1. Y3NiGa3Sn2 (P-62m): DFT (PBEsol) unit-cell volume 188.1 Å³, number of atoms in the cell 9
2. cubic Ta4GaTe4Se4 (F-43m, cubic): DFT (PBE) cell volume V (52 atoms) 1337 Å³
3. monoclinic Li2CoO2F (Cm, monoclinic): r2SCAN+U unit cell volume 193.2 Å³, number of atoms in the cell 24
4. hexagonal HfTaAl (P63/mmc, hexagonal): mBEEF cell volume V 106.0 Å³, number of atoms in the cell 6
5. monoclinic Fr2Zn2Se3 (C2/m, monoclinic): r2SCAN+rVV10 volume of the unit cell 434.6 Å³, number of formula units Z 2, volume per atom 31.04 Å³
6. RbTlZn2Cl8 (P-1): r2SCAN+rVV10 unit-cell volume (Z = 1) 323.9 Å³
7. tetragonal CsK3H4 (I4/mmm, tetragonal): DFT (PBEsol) volume of the unit cell 393.8 Å³, number of formula units Z 2, volume per atom 24.61 Å³
8. monoclinic Sn2SiO4 (C2/c, monoclinic): r2SCAN+rVV10 unit cell volume 449.4 Å³, number of atoms in the cell 28
9. K4CuIn5Se10 (C2): r2SCAN+rVV10 unit cell volume 2231 Å³, number of atoms in the cell 80, volume per atom 27.89 Å³
10. HfMoPtS6 (P3m1): r2SCAN+rVV10+SOC unit cell volume (9 atoms) 177.7 Å³
11. monoclinic Ba2LaTaO6 (C2/m, monoclinic): DFT (PBEsol) unit-cell volume 316.9 Å³, number of atoms in the cell 20
12. rhombohedral Ca2O(OH)2 (R-3m, rhombohedral): r2SCAN+rVV10 volume of the unit cell (hexagonal axes, Z = 3) 236.9 Å³
13. Zr9Be8PbSi8Bi (P3m1): DFT (PBEsol) unit cell volume 423.6 Å³, number of formula units Z 1, volume per atom 15.69 Å³
14. monoclinic HfTiN2O (Cm, monoclinic): DFT (PBEsol) unit-cell volume (Z = 6) 320.8 Å³
15. RuRh8 (I4/mmm): r2SCAN meta-GGA cell volume (18 atoms) 246.4 Å³
16. hexagonal KGaGe (P63/mmc, hexagonal): rSCAN conventional cell volume (Z = 2) 167.7 Å³
17. orthorhombic LiCl3 (Pnma, orthorhombic): r2SCAN meta-GGA cell volume (16 atoms) 413.0 Å³
18. rhombohedral PN5S3F2 (R3m, rhombohedral): r2SCAN+rVV10 unit cell volume (hexagonal axes, Z = 9) 1534 Å³, volume per atom 15.50 Å³
19. MnPtZn2 (Pmmn): r2SCAN meta-GGA conventional cell volume 113.5 Å³, number of atoms in the cell 8
20. orthorhombic NiCu3 (Pmmm, orthorhombic): DFT (PBE) cell volume (4 atoms) 46.60 Å³, volume per atom 11.65 Å³
21. Ag2InGaO4 (C2/m): r2SCAN+D3(BJ)-ATM unit-cell volume 211.7 Å³, number of formula units Z 2
22. orthorhombic ZrNbCo (Fddd, orthorhombic): DFT (PBE) unit cell volume (48 atoms) 807.8 Å³, volume per atom 16.83 Å³
23. marcasite-type NiAs2: WC unit cell volume (Z = 2) 98.14 Å³
24. monoclinic CdHg2Se3 (C2, monoclinic): DFT (PBEsol) unit cell volume (12 atoms) 303.9 Å³
25. orthorhombic PbMgS2 (Pmmn, orthorhombic): MACE-MPA-0 (machine-learned potential) conventional cell volume (8 atoms) 188.3 Å³
26. wurtzite InP (P63mc): DFT (PBE) unit-cell volume (Z = 2) 105.9 Å³
27. orthorhombic Zr2NiPd (Amm2, orthorhombic): r2SCAN meta-GGA unit-cell volume 143.0 Å³, number of formula units Z 2, volume per atom 17.87 Å³
28. tetragonal W8Sn (I4/mmm, tetragonal): DFT (PBEsol) unit cell volume (18 atoms) 290.5 Å³
29. orthorhombic Ga3NPAs (Imm2, orthorhombic): DFT-LDA unit cell volume (Z = 2) 209.4 Å³
30. tetragonal PbSn4S5 (I4/mmm, tetragonal): optB86b-vdW unit cell volume (Z = 2) 494.5 Å³
31. HgCd3Ga4As4S4 (Pm): r2SCAN+rVV10 volume of the unit cell 378.6 Å³, number of formula units Z 1
32. cubic Ga4PN3 (P-43m, cubic): PET-OMat-S (machine-learned potential) volume of the conventional unit cell (Z = 1) 110.7 Å³